formula  space group  functional  N(EF) [per eV per atom]
monoclinic As2La6PTe3  No. 12  r²SCAN+rVV10  0.43
hexagonal Ge3LaRh6Si  No. 187  r2SCAN  0.35
Y2IrPtSi4  Amm2  r2SCAN  0.32
orthorhombic Au6LaY2  No. 71  r2SCAN  0.49
orthorhombic Pd2Rh3V3  No. 71  r2SCAN  0.81
RhInSn  I4/mmm  r2SCAN  0.53
CaRh4As12  Im-3  r2SCAN  0.42
Li4FeO(PO4)2  C2/m  r²SCAN+U  0.11
rhombohedral As3Pd4Se5  No. 146  r2SCAN  0.44
cubic Ba3Pt4Zn4  No. 217  r2SCAN  0.29
orthorhombic In3LiMg2  No. 65  r2SCAN  0.32
tetragonal Ge10Os4Y5  No. 127  r2SCAN  0.53
CuRu2O6  C2  r²SCAN+U  0.16
monoclinic Al3CuTi6  No. 11  r2SCAN  0.56
orthorhombic Al2Ba3Si2  No. 71  r2SCAN  0.39
monoclinic Ge2Mn  No. 12  r2SCAN  0.51